Computed values

formula & symmetry & functional & result \\
\hline
CdGeO$_{2}$I$_{2}$ & Pmm2 & PBE+D3(BJ) & volume of the conventional unit cell (Z = 1) 131.8 Å³ \\
HgTl$_{2}$Te$_{4}$ & I-42d & r²SCAN+rVV10 & volume of the conventional unit cell (Z = 4) 987.0 Å³ \\
B1 scandium mononitride & - & DFT (LDA) & volume of the conventional unit cell 86.78 Å³; number of atoms in the cell 8; volume per atom 10.85 Å³ \\
Mg$_{3}$Mn$_{3}$Se$_{2}$Te$_{4}$ & Cm & SevenNet-l3i5 (machine-learned potential) & volume of the conventional unit cell (Z = 2) 738.4 Å³; volume per atom 30.77 Å³ \\
Zn$_{5}$S$_{2}$SeTe$_{2}$ & Cm & DFT-HSE06 & volume of the conventional unit cell 478.9 Å³; number of atoms in the cell 20 \\
sinoite (disilicon dinitride oxide) & - & DFT-PBEsol & volume of the conventional unit cell 239.5 Å³; number of atoms in the cell 20 \\
Pt5Sn & C2/m & r²SCAN-L & volume of the conventional unit cell (Z = 2) 196.5 Å³; volume per atom 16.37 Å³ \\
Ba$_{2}$TeSe$_{5}$ & Cmm2 & DFT-r2SCAN & volume of the conventional unit cell 476.5 Å³; number of formula units Z 2 \\
marcasite-type nickel diselenide & Pnnm & PET-OMat-S (machine-learned potential) & volume of the conventional unit cell (Z = 2) 108.5 Å³ \\
Cu$_{2}$Pt$_{2}$Li & R-3m & DFT-r2SCAN & volume of the conventional unit cell (hexagonal axes) 199.2 Å³; number of atoms in the cell 15 \\
Li2ZnBe3B2O8 & P-4 & DFT-r2SCAN & volume of the conventional unit cell (Z = 1) 120.5 Å³ \\
BaEuZr2O6 & P4/mmm & DFT-HSE06 & volume of the conventional unit cell 144.4 Å³; number of atoms in the cell 10 \\
PtRhCaO$_{6}$ & P312 & DFT-PBEsol & volume of the conventional unit cell (Z = 1) 113.7 Å³ \\
ZrLi$_{2}$Si$_{2}$ & I4/mmm & DFT-PBE & volume of the conventional unit cell 157.8 Å³; number of formula units Z 2; volume per atom 15.78 Å³ \\
ZrHfMg$_{2}$N$_{4}$ & P2/m & rev-vdW-DF2 & volume of the conventional unit cell 91.68 Å³; number of formula units Z 1; volume per atom 11.46 Å³ \\
La$_{5}$SbP$_{4}$ & Immm & DFT-PBEsol & volume of the conventional unit cell 560.7 Å³; number of formula units Z 2 \\
CoSb$_{2}$O$_{4}$ & P4$_{2}$/m & r²SCAN+U & volume of the conventional unit cell 435.1 Å³; number of atoms in the cell 28 \\
Ti$_{2}$HfScSb$_{2}$ & I4mm & rev-vdW-DF2 & volume of the conventional unit cell (12 atoms) 243.3 Å³; volume per atom 20.28 Å³ \\
PdAg$_{3}$ & Pm-3m & PET-MAD-S 1.6 (machine-learned potential) & volume of the conventional unit cell (4 atoms) 66.95 Å³ \\
BaGa3Mg & I4mm & DFT-PBEsol & volume of the conventional unit cell (10 atoms) 233.9 Å³; volume per atom 23.39 Å³ \\
AlTaGe & I4mm & SCAN & volume of the conventional unit cell (6 atoms) 95.72 Å³ \\
In$_{3}$Pd$_{2}$Co$_{4}$Sc$_{3}$ & P-3m1 & DFT-r2SCAN & volume of the conventional unit cell 194.2 Å³; number of formula units Z 1 \\
Ag$_{2}$LiCl$_{3}$ & Cmmm & MACE-MPA-0+D3(BJ) (machine-learned potential) & volume of the conventional unit cell 481.1 Å³; number of formula units Z 4 \\
PtIn$_{2}$CuO$_{6}$ & R3 & MACE-MPA-0 (machine-learned potential) & volume of the conventional unit cell (hexagonal axes) 361.0 Å³; number of formula units Z 3 \\